Computed values

crystal; functional; interface energy per unit area [J/m²]
V3B2 contact to AlGaN2(0001); r²SCAN; 1.63